GeSSe [P-3m1] by r2SCAN+rVV10 => unit cell volume (Z = 2) 128.3 Å³
Al₄AsGaN₄ [I4̄m2] by SCAN => unit cell volume 248.8 Å³, number of atoms in the cell 20
Pt₃Sc₂Zr₃ [P6₃/mcm] by r²SCAN => unit cell volume (Z = 2) 312.6 Å³
SrMg2ZnIn [I4mm] by r²SCAN => unit cell volume 260.5 Å³, number of formula units Z 2, volume per atom 26.05 Å³
CuNa₄O₈Pt₃ [C2/m] by r²SCAN => cell volume V 378.9 Å³, number of atoms in the cell 32, volume per atom 11.84 Å³
CGaTi₆ [R3̄] by r²SCAN => unit-cell volume (hexagonal axes) 372.7 Å³, number of atoms in the cell 24, volume per atom 15.53 Å³
Al₆Ga₃Hf₂Zr [Fmmm] by rMS-RPBEl => conventional cell volume 833.6 Å³, number of atoms in the cell 48
O₆Sr₂TiZr [P4mm] by SevenNet-l3i5 (machine-learned potential) => unit cell volume 137.0 Å³, number of formula units Z 1, volume per atom 13.70 Å³
Ti2VGe2Si4 [C222] by optPBE-vdW => volume of the conventional unit cell (18 atoms) 262.2 Å³
Cr3Si-type Mo₃Os by GGA-PBEsol => unit cell volume (Z = 2) 120.7 Å³
CoSe₂Ta₄ [I4/mmm] by r2SCAN+rVV10 => cell volume 249.5 Å³, number of formula units Z 2
C₂Hf₃N [I4/mmm] by MACE-MPA-0 (machine-learned potential) => volume of the conventional unit cell 145.9 Å³, number of formula units Z 2
Ge₂Ni₂Y₃ [Immm] by r²SCAN => unit cell volume (Z = 2) 287.8 Å³
CLaOs₂Zn₂ [P4/mmm] by mBEEF => unit cell volume 94.32 Å³, number of atoms in the cell 6
Y2AgTl [Fm-3m] by r²SCAN => cell volume V 408.3 Å³, number of atoms in the cell 16
sudburyite (PdSb) by r2SCAN+rVV10 => unit cell volume (4 atoms) 81.44 Å³
Na2ReO4F [P4222] by GGA-PBE => volume of the unit cell 485.9 Å³, number of atoms in the cell 16
AsF₆Li [R3̄] by GGA-PBEsol => unit cell volume (hexagonal axes, 24 atoms) 286.9 Å³, volume per atom 11.95 Å³
MnO₇V₆ [P3̄m1] by r2SCAN+U => cell volume 149.2 Å³, number of formula units Z 1, volume per atom 10.66 Å³
BiCuSe₃Sn [P2₁/m] by r2SCAN+rVV10 => unit cell volume (Z = 2) 302.3 Å³
CoGa₃Ti₄ [Pmm2] by r²SCAN => unit-cell volume 122.7 Å³, number of atoms in the cell 8
AgCdNaSiTe₄ [I4̄] by HSE => cell volume V 535.1 Å³, number of formula units Z 2, volume per atom 33.44 Å³
AgCdSn₂Sr [I4̄m2] by GGA-PBEsol => volume of the unit cell 258.8 Å³, number of formula units Z 2
Cu₆Mg₆Sr [Immm] by r²SCAN => unit cell volume (Z = 2) 447.5 Å³, volume per atom 17.21 Å³